Calculated properties

Q: What does GFN1-xTB (tight binding) give for Ga3P2As [F222]?
A: The unit cell volume (Z = 4) is 550.9 Å³.

Task: estimate the r2SCAN+rVV10 result for Sr2BiCl [R-3m, no. 166].
Answer: unit cell volume (hexagonal axes) 415.3 Å³ and number of formula units Z 3

Task: estimate the r2SCAN+rVV10 result for PtP4F12 [I-43m, no. 217].
Answer: unit cell volume 516.8 Å³, number of atoms in the cell 34 and volume per atom 15.20 Å³

Task: estimate the DFT-r2SCAN result for BaSiBi2 [C2/c, no. 15].
Answer: conventional cell volume 535.2 Å³ and number of atoms in the cell 16

Task: estimate the DFT-r2SCAN result for FeNi3 [P63/mmc, no. 194].
Answer: unit cell volume 173.4 Å³ and number of formula units Z 4

Task: estimate the WC result for gamma-Ti3O5 [C2/c].
Answer: unit cell volume (Z = 4) 335.8 Å³ and volume per atom 10.49 Å³

Task: estimate the DFT-r2SCAN result for Ca2Ti4O7 [I4/mmm, no. 139].
Answer: unit cell volume (26 atoms) 312.8 Å³

Q: What does DFT-r2SCAN give for La8Pt3Au3 [R32, no. 155]?
A: The unit cell volume (hexagonal axes, 42 atoms) is 1223 Å³.